First-principles data

[r2SCAN meta-GGA] Ti4C3N (No. 166), paired C-on-N and N-on-C antisites, charge: 0: site-exchange energy for two neighboring atoms = -0.16 eV
[r2SCAN meta-GGA] CsCl-type ScAu, paired Au-on-Sc and Sc-on-Au antisites, charge: 0: site-exchange energy for two neighboring atoms = 1.99 eV
[r2SCAN+rVV10] ordered In0.25Al0.75Sb (No. 215), paired Al-on-In and In-on-Al antisites, charge: 0: site-exchange energy for two neighboring atoms = -0.04 eV
[r2SCAN meta-GGA] LaCu4P3 (P4/nmm), Cu and La on each other's sites, charge: 0: site-exchange energy for two neighboring atoms = 4.79 eV
[r2SCAN meta-GGA] LaCuAl3 (No. 107), paired Al-on-Cu and Cu-on-Al antisites, charge: 0: site-exchange energy for two neighboring atoms = 0.21 eV
[r2SCAN meta-GGA] chromium tetraboride (No. 71), paired B-on-Cr and Cr-on-B antisites, charge: 0 (remark: ends as another defect, in which an exchanged atom lies far from the site that it was given): site-exchange energy for two neighboring atoms = 6.25 eV
[r2SCAN meta-GGA] TiSi2O6 (No. 61), paired Si-on-Ti and Ti-on-Si antisites, charge: 0: site-exchange energy for two neighboring atoms = 0.22 eV
[r2SCAN meta-GGA] γ-Ca2SiO4 (Pnma), Ca and Si on each other's sites, charge: 0: site-exchange energy for two neighboring atoms = 4.57 eV
[r2SCAN+U] YCrTeO6 (No. 163), paired Cr-on-Te and Te-on-Cr antisites, charge: 0: site-exchange energy for two neighboring atoms = 2.57 eV
[r2SCAN meta-GGA] ScHf3C2S2 (No. 156), paired Hf-on-Sc and Sc-on-Hf antisites, charge: 0: site-exchange energy for two neighboring atoms = -0.30 eV
[r2SCAN meta-GGA] dicalcium germanate (No. 62), paired Ca-on-Ge and Ge-on-Ca antisites, charge: 0: site-exchange energy for two neighboring atoms = 3.90 eV
[r2SCAN meta-GGA] awaruite (FeNi3), paired Fe-on-Ni and Ni-on-Fe antisites, charge: 0: site-exchange energy for two neighboring atoms = 0.74 eV
[r2SCAN+rVV10] Tl7Ag36Te22 (No. 225), paired Ag-on-Tl and Tl-on-Ag antisites, charge: 0: site-exchange energy for two neighboring atoms = 1.29 eV